DFT results

ZnScSe (P4/nmm) by r2SCAN → bulk modulus B 71 GPa
Dy1 Ge1 Ni1 (#62) by r2SCAN → shear modulus 64 GPa, tensile modulus 161 GPa
Co1 Fe2 Ga1 Ti2 (#164) by r2SCAN → D_calc 7.63 g/cc, energy relative to the most stable decomposition products 72 meV/atom, crystal binding energy relative to isolated atoms 4.68 eV/atom
Ba2UCmO6 (#225) by HSE06 → maximum magnitude of the sphere-integrated Cm moment 6.33 Bohr magnetons, magnitude of the largest U magnetic moment within atomic spheres 0.90 Bohr magnetons
Br3 Ce1 Cl1 (#74) by r2SCAN+rVV10 shifted to the HSE06 gap → computed absorption edge offset above Eg 0.23 eV, energy at which direct absorption first reaches 10 per micrometre 2.61 eV, direct-transition absorption coefficient α(589 nm) 0.32 per μm, η_max of an ideal 0.5 μm thick solar cell (direct transitions only) 17.4 %
CaLaMg2 (P4/mmm) by r2SCAN → reflectance at a wavelength of 450 nm 58 %, reflectance at a wavelength of 550 nm 55 %, reflectance at a wavelength of 633 nm 62 %, reflectance at a wavelength of 650 nm 62 %
Cs1 F8 Rb1 Sb2 (#5) by PBEsol → softest optical mode frequency at q = 0 (negative if unstable) 16.06 cm⁻¹, direction-averaged optical dielectric constant 2.439, direction-averaged n(0) 1.562
Bi4 Pd1 Rh1 Sr2 (#38) by r2SCAN+rVV10 → ε2^inter(0.5 eV) 59, ε2^inter(0.75 eV) 45, ε2^inter(1 eV) 35, ε2^inter(1.25 eV) 28, ε2^inter(1.5 eV) 19, ε2^inter(2 eV) 13
Bi2 Ca1 Hf1 O6 (#146), free carriers (electrons) by HSE06 with spin–orbit coupling → S (600 K, doping 1e+18 cm⁻³) -655 μV K⁻¹, S (600 K, doping 1e+19 cm⁻³) -457 μV K⁻¹, S (600 K, doping 1e+20 cm⁻³) -262 μV K⁻¹, S (600 K, doping 1e+21 cm⁻³) -92 μV K⁻¹
Ba1 F5 Rh1 (#19), at 300 K by r2SCAN → lattice thermal conductivity κL 1.3 W/mK, lattice thermal conductivity κl in the absence of isotopic disorder 1.3 W/mK, lattice thermal conductivity at a grain size of 100 nm 1.2 W/mK, lattice thermal diffusivity (D_lat) 0.54 mm²/s, CV 2.47 MJ/(m³ K), anharmonic linewidth/frequency (heat-capacity-weighted, %) 3.4
Cs3TiTe3 (C2/m) by r2SCAN+rVV10 → mean Bader effective charge QB of Cs 0.76 e, mean Bader effective charge QB of Ti 1.35 e, mean Bader effective charge QB of Te -1.21 e
K1 Li1 Te2 Zn1 (#119) by PBEsol → elastic stiffness coefficient c33 39.43 GPa, elastic stiffness coefficient c44 6.64 GPa, Poisson's ratio νH in the Hill approximation 0.295, aggregate compressional wave velocity VP 2.953 km s⁻¹, polycrystalline transverse sound velocity 1.593 km s⁻¹, θD^el 175.1 K
Ge2 S4 Se6 Sn3 (#156) by rVV10 → G_Hill 14.62 GPa, polycrystalline Young's modulus (Hill) 38.58 GPa, elastic stiffness coefficient c11 91.08 GPa, elastic stiffness coefficient c12 29.60 GPa, elastic stiffness coefficient c13 24.41 GPa, elastic stiffness coefficient c33 31.09 GPa
SrCaSn2Te4 (P2/m) by r2SCAN+rVV10 → energy above the convex hull 61 meV/atom, crystal binding energy relative to isolated atoms 3.71 eV/atom, D_calc 5.41 g/cc, heat of formation with spin-orbit effects included -1.060 eV/atom
Cr1 Mn2 Na3 S6 (#12) by r2SCAN → VB1–VB2 splitting in the spin channel of the VBM 0.14 eV
Cl3 V1 (#2) by r2SCAN+U+rVV10 → shortest V–Cl distance 2.33 angstrom